formula & space group & theory & remark & result \\
\hline
Cr3CAs & Cmcm & r2SCAN meta-GGA & not the ground state & unit cell volume (20 atoms) 234.9 Å³ \\
orthorhombic LiPtPd$_{2}$ & Cmmm & HISS & - & unit cell volume 114.2 Å³; number of atoms in the cell 8; volume per atom 14.28 Å³ \\
monoclinic Ag$_{2}$ZnSiS$_{2}$Se$_{2}$ & C2 & r2SCAN meta-GGA & - & conventional cell volume 356.9 Å³; number of atoms in the cell 16 \\
tetragonal BaAu$_{2}$Ga$_{2}$ & I4/mmm & DFT-LDA & - & volume of the conventional unit cell (10 atoms) 219.6 Å³ \\